Calculated properties

Task: estimate the r2SCAN+rVV10 result for NaC3H2O3N3·H2O in P-1.
Answer: specific isochoric heat capacity cv at T = 298 K 1.03 J/(g K)

Q: What does MACE-MPA-0 (machine-learned potential) give for the iron gallium germanide Fe6GaGe2 in P-62m?
A: The polycrystalline shear modulus in the Voigt-Reuss-Hill approximation is 36.85 GPa, the VRH Young's modulus is 102.4 GPa, the C11 is 193.4 GPa, the C12 is 139.8 GPa, the C13 is 129.3 GPa and the C33 is 197.5 GPa.

Q: What does r²SCAN give for the lanthanum nickel rhodium germanide La2NiRh4Ge3 in P-4m2?
A: The shortest Rh–Ge distance is 2.48 Å, the shortest Ni–Rh distance is 2.49 Å and the shortest La–Rh distance is 3.20 Å.

Task: estimate the r2SCAN+rVV10 result for K2AgAsCl6 in R-3.
Answer: mh (∥ ab) 0.49 m_e and hole effective mass along the c axis 0.50 m_e

Q: What does r²SCAN give for BaAlSi5O2N7 in P1 (T/K = 600)?
A: The third- to second-order force ratio F3/F2 in percent at classical thermal displacements is 16, the percent 4-phonon contribution to τ⁻¹ of heat-carrying phonons is 16 and the percentage contribution of tunneling to thermal conductivity is 16.

Task: estimate the HSE result for P on Si's site next to P on Si's site in α-quartz SiO2 in P3221.
Answer: association energy (positive if bound) for P_Si^{•} + P_Si^{•} -> (P_Si-P_Si)^{••} -1.32 eV

Q: What does N12 give for intermetallic Ti2AlRh in P4/mmm?
A: The C13 is 124.8 GPa, the C33 is 185.9 GPa, the C44 is 88.52 GPa and the ν_VRH is 0.378.

Q: What does HSE06+BSE give for CaZrP2O8 in C2/m (with the lattice vectors of SrZrP2O8)?
A: The exciton binding energy (lowest direct state) is 1.157 eV, the optical gap (lowest bright exciton) is 4.584 eV and the BSE refractive index at 589 nm is 1.811.

Q: What does r2SCAN+rVV10 give for the cesium thallium chloride Cs3Tl2Cl9 in R-3c?
A: The percent change in lattice parameter a per 1% change in volume is 0.29 and the percent c-axis strain at 1% volumetric strain is 0.43.

Q: What does r²SCAN give for Sc3Pd12Ga in P4/mmm?
A: The imaginary part of the interband dielectric function at 0.5 eV is 59, the imaginary part of the interband dielectric function at 0.75 eV is 31, the imaginary part of the interband dielectric function at 1 eV is 16, the imaginary part of the interband dielectric function at 1.25 eV is 14, the imaginary part of the interband dielectric function at 1.5 eV is 17 and the imaginary part of the interband dielectric function at 2 eV is 27.

Task: estimate the r2SCAN+rVV10 result for the lithium plutonium chloride Li3PuCl8 in R-3m.
Answer: ΔHf -1.88 eV atom⁻¹

Task: estimate the DFT-LDA result for CaAl2Si2-type BaCd2As2 in P-3m1 (at 1 GPa).
Answer: mean atomic volume 25.5 Å^3/atom

Q: What does DFT-LDA give for YZnCuSi2 in I-4m2?
A: The ΔHf is -0.54 eV atom⁻¹.

Task: estimate the HSE result for the lanthanum titanium aluminum carbide La5TiAl2C2 in I4/mmm.
Answer: polycrystalline transverse sound velocity 2.961 km s⁻¹ and Debye characteristic temperature from elastic data 330.9 K

Q: What does r2SCAN+rVV10 give for Ag (111) grown on Hf5Si3 (0001)?
A: The ideal work of separation is 2.71 J/m², the shortest nearest-neighbor distance across the interface is 2.52 Å and the contact potential is 1.28 eV.

Q: What does r²SCAN give for intermetallic YNi2Zn in Pmma?
A: The lattice parameter a is 4.918 Å, the b-axis lattice constant is 3.932 Å, the cell parameter along the c axis is 6.579 Å, the ρ is 7.092 g cm⁻³ and the mean NN distance is 2.509 Å.